| Formula | Symmetry | Method | Result |
|---|---|---|---|
| SrSn4 | Cmcm | r2SCAN | colour CIELAB (L*) 89; colour CIELAB (a*) 0.00; colour CIELAB (b*) 3; colour CIELAB (C*) 3 |
| Fe5Ir | P4/mmm | r2SCAN | colour CIELAB (L*) 77; colour CIELAB (a*) 1; colour CIELAB (b*) 1; colour CIELAB (C*) 1 |
| cobalt disulphide (CoS2) | Pa-3 | r2SCAN | colour CIELAB (L*) 67 |
| LaGe3 (lanthanum germanide) | Cmcm | r2SCAN | colour CIELAB (L*) 80; colour CIELAB (a*) 0.00; colour CIELAB (b*) 6; colour CIELAB (C*) 6 |